PBEsol gives Ti4AuSiN2 (P-6m2) a lowest optical phonon frequency at Γ (imaginary shown as negative) of 84.73 cm^-1, a ρ_ph(300 K) in the ab plane of 22.64 micro-ohm cm, a c-axis ρ_e-ph at room temperature of 102.1 micro-ohm cm, a total EPC strength λ of 0.313 and an electron mean free path at room temperature of 6.494 nm. r2SCAN with hybrid band edges gives 4H-SiC covered by a-Ba0.7Al0.3O1.15 (remark: a learned potential made the glass; this method failed a lab check: barrier for electrons) a CBO (Ba0.7Al0.3O1.15 relative to 4H-SiC) of 0.167 eV. r2SCAN+rVV10 predicts that C11H11BF2O3S (P-1, #2) has a G-modulus of 4.6 GPa, a tensile modulus of 12.2 GPa, a ν of 0.34, a density of 1.61 g/cm^3, a bulk modulus of elasticity of 11.2 GPa and a universal elastic anisotropy index of 5.0. r2SCAN predicts that CaCrIrO6 (P-31c, #163) has a Néel transition temperature of 64 K, a mean-field ordering temperature of 437 K, a Curie-Weiss temperature θ_CW of -562 K, a bandwidth of spin-wave excitations of 191 meV and a max. magnon speed of 60 km/s.